First-principles data

Q: What does r2SCAN+rVV10 give for a SiO2(100) (P41212)/monoclinic HfS3(001) stack?
A: The shortest distance across is 2.31 Å.

Q: What does r2SCAN+rVV10 give for a hexagonal Hf(0001)/orthorhombic AgCd2GaS4(110) stack?
A: The shortest distance across is 2.47 Å and the interface dipole is 0.153 eV.

Q: What does r2SCAN+rVV10 give for a cubic SiC2N4(110)/cubic La2O3(110) stack?
A: The shortest distance across is 1.58 Å.

Task: estimate the r2SCAN+rVV10 result for a tetragonal Ca4P2O(001)/cubic Si(100) stack, coincidence cell 3.
Answer: shortest distance across 2.37 Å and interface dipole -2.18 eV

Q: What does r2SCAN+rVV10 give for a cubic CoSi2(111)/cubic GeTe(111) stack?
A: The shortest distance across is 2.37 Å and the interface dipole is 0.51 eV.

Q: What does r2SCAN+rVV10 give for a rhombohedral Bi(0001)/orthorhombic Bi2S3(100) stack?
A: The shortest distance across is 3.37 Å.

Q: What does r2SCAN+rVV10 give for an orthorhombic PtSi(100)/rhombohedral LaAlO3(01-12) stack?
A: The shortest distance across is 1.61 Å.

Task: estimate the r2SCAN+rVV10 result for a tetragonal Pt2Si(100)/orthorhombic BaCu4S3(011) stack.
Answer: shortest distance across 2.39 Å and interface dipole 0.85 eV

Q: What does r2SCAN+rVV10 give for an orthorhombic Si2N2O(100)/hexagonal InGaO3(0001) stack?
A: The shortest distance across is 1.63 Å.

Task: estimate the r2SCAN+rVV10 result for a hexagonal Ti(10-11)/orthorhombic AlGaN2(010) [wurtzite (10-10)] stack.
Answer: shortest distance across 1.89 Å and interface dipole -0.513 eV

Q: What does r2SCAN+rVV10 give for a trigonal GeO2(10-10)/rhombohedral ZnSnF6(01-12) stack?
A: The shortest distance across is 1.82 Å.

Q: What does r2SCAN+rVV10 give for a tetragonal MnAl(001)/orthorhombic SrBi2Ta2O9(100) stack?
A: The shortest distance across is 1.82 Å and the interface dipole is -0.872 eV.

Task: estimate the r2SCAN+rVV10 result for an orthorhombic CoB(210)/orthorhombic La3TaO7(100) stack.
Answer: shortest distance across 1.95 Å and interface dipole 3.64 eV

Task: estimate the r2SCAN+rVV10 result for a cubic Li(110)/hexagonal AlN(10-10) stack.
Answer: shortest distance across 1.91 Å and interface dipole -0.58 eV

Q: What does r2SCAN+rVV10 give for Fm-3m Rh2P(100) on P4/nmm Bi2OS2(001)?
A: The shortest distance across is 2.33 Å and the interface dipole is 0.654 eV.

Q: What does r2SCAN+rVV10 give for a hexagonal RhTe(10-11)/tetragonal MgF2(110) stack?
A: The shortest distance across is 2.40 Å and the interface dipole is -0.449 eV.

Q: What does r2SCAN+rVV10 give for a cubic Al(111)/orthorhombic Ag3PS4(010) stack?
A: The shortest distance across is 2.46 Å and the interface dipole is -0.686 eV.

Q: What does r2SCAN+rVV10 give for a cubic HfRu(110)/tetragonal BaO2(001) stack?
A: The shortest distance across is 1.99 Å and the interface dipole is -0.32 eV.

Q: What does r2SCAN+rVV10 give for a trigonal ZrTe2(0001)/cubic CsPbCl3(100) stack?
A: The shortest distance across is 3.41 Å and the interface dipole is -0.00418 eV.

Task: estimate the r2SCAN+rVV10 result for P4/mmm TiAl(101) on P63mc GaN(11-20).
Answer: shortest distance across 1.95 Å and interface dipole -0.164 eV

Q: What does r2SCAN+rVV10 give for a cubic NbRh3(111)/rhombohedral Tl2O(0001) stack?
A: The shortest distance across is 2.65 Å and the interface dipole is 1.25 eV.

Task: estimate the r2SCAN+rVV10 result for a tetragonal TiAl3(112)/hexagonal BeO(10-10) stack.
Answer: shortest distance across 1.99 Å and interface dipole 0.62 eV

Q: What does r2SCAN+rVV10 give for a cubic Y3Al5O12(110)/tetragonal CuInS2(101) stack?
A: The shortest distance across is 2.03 Å.

Task: estimate the r2SCAN+rVV10 result for a rhombohedral Bi3Se4(0001)/rhombohedral Bi2Se3(0001) stack.
Answer: shortest distance across 3.62 Å and interface dipole -0.43 eV